## BaPdSn2Ge (space group I4mm)
r²SCAN results
conventional cell volume: 252.8 Å³
number of atoms in the cell: 10

## InGaTi5Sb7 (space group R3m)
PBEsol results
cell volume V (hexagonal axes): 1033 Å³
number of atoms in the cell: 42

## MgTe5Zn4 (space group R3m)
PBEsol results
volume of the conventional unit cell (hexagonal axes): 867.9 Å³
number of formula units Z: 3
volume per atom: 28.93 Å³

## HfO8SiSn2 (space group P2)
SevenNet-0 (machine-learned potential) results
volume of the conventional unit cell (12 atoms): 134.3 Å³
volume per atom: 11.19 Å³